First-principles data

Crystal, Space group, Method, Unit-cell volume (8 atoms) [Å³]
Ga₂AsTe, P6₃/mmc, HSE, 173.8